Computed values

1. Ag1 Cu1 Mg1 Zr1 (#216): r²SCAN ε2^inter(3 eV) 7.6, ε2^inter(5 eV) 9.6
2. TaIr2Cu (I4/mmm): HSE06 minimum optical phonon frequency ω_min at the Γ point (imaginary modes negative) 135.3 cm-1
3. Cu3 Ni2 Pd4 (#139), double counting: fixed, bands: pbesol, kelvin: 600: PBEsol+DMFT at 600 K with a fixed double counting, paramagnetic DMFT spectral gap in the paramagnetic state 0.0 eV, largest screened local moment along one axis from paramagnetic DMFT 0.64 μ_B, largest equal-time local moment ⟨m_z²⟩^(1/2) from dynamical mean-field theory (DMFT) 1.07 μ_B
4. sillimanite-type lithium zinc fluorosulfate: r²SCAN one-dimensional rms displacement of Li atoms at 0 K 0.093 Å, one-dimensional rms displacement of Zn atoms at 0 K 0.045 Å, one-dimensional rms displacement of S atoms at 0 K 0.042 Å, one-dimensional rms displacement of O atoms at 0 K 0.063 Å, one-dimensional rms displacement of F atoms at 0 K 0.062 Å
5. O4 W1 Zr1 (#141): r2SCAN+U B/G 1.95, longitudinal speed of sound 7.28 km s⁻¹, sound velocity vT (shear mode) 4.02 km s⁻¹, mean acoustic wave velocity 4.47 km s⁻¹, Debye characteristic temperature 607 K, minimum lattice thermal conductivity 1.8 W m⁻¹ K⁻¹
6. Li1 Na3 Pu3 S8 (#166): r²SCAN energy above hull (E_hull) 68 meV/atom, cohesive energy (E_coh) 4.20 eV atom⁻¹, D_calc 4.97 g/cc, formation energy per atom including spin-orbit coupling -1.671 eV atom⁻¹
7. Eu1 F1 Mn1 Sb1 (#129): r²SCAN maximum spin moment within an atomic sphere 6.73 μ_B
8. Am1 Br2 S2 (#12): r2SCAN+rVV10 E_exf per unit area 12.0 meV/Å², exfoliation energy 55 meV/atom, E_exf (lower-energy stacking) 12.9 meV/Å²
9. As7 Co12 La2 (#174): r²SCAN DOS at EF 0.44 per eV per atom
10. Ga2 In2 Mg1 Sr1 (#164): r²SCAN Bader volume averaged over Sr sites 20.9 Å^3, Bader volume averaged over Mg sites 8.3 Å^3, Bader volume averaged over In sites 31.0 Å^3, Bader volume averaged over Ga sites 27.6 Å^3
11. W2Al (I4/mcm): r²SCAN density of electronic states g(E) within roughly 0.4 eV on either side of the Fermi level 0.590 states/eV per atom, maximum phonon frequency at Γ (simulation cell) 554.4 cm-1
12. (001) Hf1 Sb1 Zr1 surface (#62): r²SCAN surface energy per unit area 1.5 J/m2